Within DFT (r2SCAN), monoclinic Ba2Ag(BO3)2 (C2/m) (at 300 K) is found to have a frequency below which heat is carried in 100 nm grains (50%) of 60 cm-1 and a frequency below which heat is carried in 100 nm grains (90%) of 266 cm-1.

orthorhombic La(CN2)F (Cmcm) (at 300 K) was studied in DFT (r2SCAN), where its frequency below which heat is carried in 100 nm grains (50%) equals 78 cm-1 and its frequency below which heat is carried in 100 nm grains (90%) equals 247 cm-1.

Within r²SCAN+U, brownmillerite La2Co2O5 (at 300 K) is found to have a frequency below which heat is carried in 100 nm grains (50%) of 57 cm-1 and a frequency below which heat is carried in 100 nm grains (90%) of 209 cm-1.

Within DFT (r2SCAN), BaTiTeO6 (P312) (at 300 K) is found to have a frequency below which heat is carried in 100 nm grains (50%) of 68 cm-1 and a frequency below which heat is carried in 100 nm grains (90%) of 220 cm-1.